Simulation summary

Formula  Symmetry  Functional  Result
MgNiO₃  #148  PBEsol  volume of the conventional unit cell (hexagonal axes, 30 atoms) 279.2 Å³
LiInCl2  I4/mcm  HSE06+D3  volume of the conventional unit cell (Z = 4) 345.8 Å³; volume per atom 21.61 Å³
In₂AlBP₄  #8  PET-OMAD-S (machine-learned potential)  volume of the conventional unit cell (Z = 2) 322.5 Å³
RhCoCuNi  #8  SevenNet-0 (machine-learned potential)  volume of the conventional unit cell 387.1 Å³; number of atoms in the cell 32